r2SCAN+U+rVV10 gives MnAl2I2Br6 (C2/m) an AFM ordering temperature (TN) of 1.2 K, a mean-field ordering temperature of 1.6 K, a Curie–Weiss temperature of -1.3 K, a spin-wave bandwidth of 0.18 meV and a spin-wave velocity along the fastest direction of 0.11 km s⁻¹.
r²SCAN predicts that FrBe2BO3F2 (R32) (+2% biaxial strain in the (0001) plane, other dimensions held) has an energy relative to the unstrained structure of 8.506 meV per atom and an average in-plane stress (tensile positive) of 4.632 GPa.
r²SCAN gives orthorhombic PtFe5 (Cmmm) a μ_0M_s of 2.27 T and a spin polarization at the Fermi level of -42 %.
r²SCAN gives tetragonal SnCd2SiSb4 (I-42m) a lowest optical-branch frequency at the BZ center (negative for an imaginary mode) of 36.84 cm^-1.
HSE06 predicts that TeS (P212121) has a calculated E_gap of 1.5 eV.
r²SCAN gives La2YCu9 (R-3m) a (ρλ)_max (worst transport axis) of 24.6 ×10⁻¹⁶ Ω m².
r²SCAN predicts that GaAlP2 (P-4m2) has an average on-site force constant of Ga of 166 N/m, an average on-site force constant of Al of 185 N/m and an average on-site force constant of P of 202 N/m.
r²SCAN predicts that orthorhombic CaSbS3 (Pnma) has an Im ε_inter at ħω = 3 eV of 6.6 and an Im ε_inter at ħω = 5 eV of 11.